r2SCAN+rVV10 run on In5Cl9 in R-3c finished: In 5s orbital occupancy per atom = 1.5, In 5s-band center vs. VBM (occupied states) = -2.30 eV, In 5p orbital occupancy per atom = 1.0, Cl 3p orbital occupancy per atom = 5.4, Cl 3p-band center vs. VBM (occupied states) = -2.05 eV
DD-RSH-CAM run on CdIn4P4Se in R3m, C on P's site, site 3a at 0 0 0.25 finished: (−1/0) CTL above the VBM = 0.06 eV, (−1/0) CTL below the CBM = 1.28 eV
r2SCAN+U run on Ni2Te3O8 in C2/c finished: average atomic basin volume of nickel from Bader analysis = 9.2 Å^3, average atomic basin volume of tellurium from Bader analysis = 19.3 Å^3, average atomic basin volume of oxygen from Bader analysis = 13.6 Å^3
vdW-DF-cx run on hexagonal Sc5Sn3 intermetallic in P63/mcm finished: ΔEf = -0.7 eV atom⁻¹
r2SCAN run on monoclinic iridium phosphide IrP2 in P21/c finished: electron effective mass mn* (density of states) = 0.95 m0, effective conduction band density of states (300 K) = 2.3e+19 cm⁻³, gap to the next-higher conduction band = 0.74 eV, mh* = 0.39 m0, mdh* = 1.2 m0, NV (300 K) = 3.4e+19 cm⁻³
r2SCAN + SOC run on monoclinic V4Ru3Pt2 intermetallic in C2/m finished: Pt orbital magnetic moment (spin quantization axis along [0.86 0 1]) = -0.003 μB
MS-PBEl run on tetragonal indium aluminum selenide In2AlSe4 in P-421m finished: V/N = 30 Å3/atom
PET-OMAD-S (machine-learned potential) run on tetragonal Y2SiTe in P4/mmm finished: lowest optical-branch frequency at the BZ center (negative for an imaginary mode) = 67.55 cm^-1
LDA run on tetragonal barium palladium germanide BaPdGe3 in I4mm finished: average DOS within approximately ±0.2 eV of the Fermi level = 0.367 states/eV per atom
HISS run on tetragonal BaMgGa3 intermetallic in I-4m2, (100)-oriented surface, film thickness 6.8 Å finished: average DOS within approximately ±0.2 eV of the Fermi level = 0.596 states/eV per atom
r2SCAN+D4 run on monoclinic bismuth sulfide BiS2(311) surface in C2/m finished: surface energy per unit area = 0.5 J/m²
r2SCAN+rVV10 with HSE06 band edges run on monoclinic bismuth gallium telluride BiGaTe in Cm, iodine at the tellurium position, Wyckoff site 2a, (x, y, z) = (0.25, 0, 0.68), atomic chemical potentials minimizing the defect formation energy (remark: further charges may be stable) finished: defect formation energy E^f for a mid-gap Fermi level = 0.83 eV
r2SCAN+U run on rhombohedral gadolinium plutonium oxide Gd6PuO12 in R-3 finished: mean Bader charge on gadolinium atoms = 2.15 e, mean Bader charge on plutonium atoms = 2.66 e, mean Bader charge on oxygen atoms = -1.30 e
r2SCAN run on tetragonal MnFeAl2 intermetallic in I4/mmm finished: bulk modulus K = 119 GPa
r2SCAN run on monoclinic La3O2Se2 in C2/m finished: lanthanum 5d density of states at the Fermi energy per eV per lanthanum atom = 0.51, lanthanum 4f density of states at the Fermi energy per eV per lanthanum atom = 0.087, oxygen 2p density of states at the Fermi energy per eV per oxygen atom = 0.033, selenium 4p density of states at the Fermi energy per eV per selenium atom = 0.028
r2SCAN+rVV10 and r2SCAN run on MgSe in R3m (remark: signs depend on the cell's orientation) finished: piezoelectric constant d15 = -9.7 pC/N, piezoelectric constant d22 = 1.3 pC/N, piezoelectric constant d31 = -4.2 pC/N, piezoelectric constant d33 = 8.7 pC/N
HSE06 run on monoclinic SnGe4O9 in C2 finished: theoretical band gap Eg = 4.7 eV
LDA run on trigonal strontium iridium rhodium oxide SrIrRhO6 in P312 (remark: doubtful: it includes the strain energy of another functional's geometry) finished: formation energy referenced to the P-31m phases of SrIr2O6 and SrRh2O6 = -31.23 meV atom⁻¹
r2SCAN+rVV10 with HSE06 band edges run on orthorhombic Y2TeSe2 in Immm, iron at the yttrium position finished: zero-phonon line energy E_ZPL for capture of an electron by the defect with charge 0 = 1.17 eV, relaxation energy for electron capture in charge state 0 = 0.31 eV, average phonon energy for electron capture in charge state 0 = 19 meV, lower bound on the electron–phonon coupling strength (Huang–Rhys S) for electron capture at defect charge 0 = 16.3, configuration-coordinate crossing-point barrier for electron capture by the 0 charge state = 0.60 eV, peak photon energy emitted if electron capture by the 0 charge state is radiative = 0.86 eV
PET-OMat-S (machine-learned potential) run on orthorhombic Zr2SeS in Imma finished: lowest optical-branch frequency at the BZ center (negative for an imaginary mode) = 60.03 cm^-1
r2SCAN+rVV10 with HSE06 band edges run on tetragonal BiOCl in P4/nmm, N on O's site, in the growth that favours it most finished: formation energy at the VBM for charge state +2 = 0.56 eV, formation energy at the VBM for charge state 0 = 3.04 eV, formation energy at the VBM for charge state -1 = 3.99 eV
r2SCAN run on tetragonal ZnAl5 intermetallic in P4/mmm finished: reflectivity (450 nm) = 89 %, reflectivity (550 nm) = 88 %, reflectivity (633 nm) = 83 %, reflectivity (650 nm) = 80 %
r2SCAN+rVV10 run on As2S3 in I213, (211) surface finished: surface energy per unit area = 0.2 J/m²
r2SCAN run on Gd6IrO12 in R-3, at 600 K finished: lattice contribution to the thermal conductivity along a within one grain of size 100 nm = 1.9 W m-1 K-1, lattice thermal conductivity κL of an individual 100 nm crystallite along the b axis = 1.9 W m-1 K-1, grain-interior phonon thermal conductivity parallel to c at 100 nm grain size = 2.2 W m-1 K-1
r2SCAN+rVV10 run on triclinic C10H10BiBr5N2 in P-1 finished: formation energy relative to the convex hull = 162 meV atom⁻¹, cohesion energy = 4.52 eV atom⁻¹, ρ = 3.07 g/cc, energy of formation including the spin-orbit interaction = -0.221 eV atom⁻¹
r2SCAN+rVV10 run on monoclinic MgGaAlTe2Se2 in C2 finished: ΔEf = -0.8 eV atom⁻¹
r2SCAN+rVV10 and r2SCAN run on BiSb3Te6 in Cm finished: largest squared electromechanical coupling factor for thickness-shear vibration = 0.2 %, maximum e31,f of a clamped film = 0.27 C m⁻², energy-harvesting figure of merit FOM_max = 0.1 GPa
r2SCAN+rVV10 run on trigonal potassium uranium bromide K2UBr6 in P-31m finished: theoretical lowest direct bandgap = 1.09 eV
r2SCAN run on Li4Zn(PO4)2 in P21/c finished: hole eff. mass (3° from c) = 5.6 m0, hole effective mass mh* at 3° from the (100) normal = 13 m0, hole effective mass along b = 14 m0
r2SCAN run on monoclinic lithium niobium oxide LiNbO3 in C2/m finished: electron effective mass mn* (density of states) = 11 m0, effective conduction band density of states (300 K) = 8.9e+20 cm⁻³, gap to the next-higher conduction band = 0.00 eV, mh* = 1.9 m0, mdh* = 3.8 m0, NV (300 K) = 1.9e+20 cm⁻³
r2SCAN+D3(BJ) run on trigonal tantalum tungsten tin sulfide TaW2SnS8 in P3m1, uniaxial strain ε = +2% along [11-20] finished: V/N = 20 Å3/atom
r2SCAN run on tetragonal Ta2WRh9 intermetallic in P4/mmm finished: absorptive part of the interband relative permittivity at 3 eV = 37, absorptive part of the interband relative permittivity at 5 eV = 10